First-principles data

Zr2PdGe2 (space group C2/m); r²SCAN; shear modulus: 66.4 GPa; Young's modulus: 173 GPa; Poisson ratio: 0.31; density: 8.02 g/cm³; hydrostatic bulk modulus: 149 GPa; universal anisotropy index: 0.42